Simulation summary

| Formula | Space group | Theory | Result |
|---|---|---|---|
| Y6RuS4 | Cmcm, #63 | r²SCAN | absorption cross section per particle volume (C_abs/V) for a small sphere immersed in water, 400 to 700 nm 29 μm²/μm³; absorption cross section per particle volume (C_abs/V) for a small sphere immersed in water, 700 to 1350 nm 8.9 μm²/μm³ |
| C16H13BrN2O2 | P-1, #2 | r²SCAN+rVV10 | effective mass of electrons 14.00 m_0 |